{"compound": "Hf8Zn2C3N3", "space_group": "P-3m1", "method": "r2SCAN meta-GGA", "bulk resistivity times mean free path along the axis where the product is largest [×10⁻¹⁶ Ω m²]": 155}
{"compound": "Sr3Pt7Cu2", "space_group": "R-3m", "method": "r2SCAN meta-GGA", "bulk resistivity times mean free path along the axis where the product is largest [×10⁻¹⁶ Ω m²]": 29.0}
{"compound": "Ca3Ag3Ga8", "space_group": "Immm", "method": "r2SCAN meta-GGA", "bulk resistivity times mean free path along the axis where the product is largest [×10⁻¹⁶ Ω m²]": 25.4}
{"compound": "YPt2CuAl", "space_group": "I-4m2", "method": "r2SCAN meta-GGA", "bulk resistivity times mean free path along the axis where the product is largest [×10⁻¹⁶ Ω m²]": 14.4}
{"compound": "Ca2Ni3Ga2", "space_group": "C2/m", "method": "r2SCAN meta-GGA", "bulk resistivity times mean free path along the axis where the product is largest [×10⁻¹⁶ Ω m²]": 41.2}
{"compound": "Ag2InSe2S", "space_group": "Cc", "method": "r2SCAN+rVV10", "bulk resistivity times mean free path along the axis where the product is largest [×10⁻¹⁶ Ω m²]": 40.5}
{"compound": "ZrFeAl2", "space_group": "P2_1/m", "method": "r2SCAN meta-GGA", "bulk resistivity times mean free path along the axis where the product is largest [×10⁻¹⁶ Ω m²]": 70.6}
{"compound": "TaV5W6", "space_group": "Immm", "method": "r2SCAN meta-GGA", "bulk resistivity times mean free path along the axis where the product is largest [×10⁻¹⁶ Ω m²]": 7.30}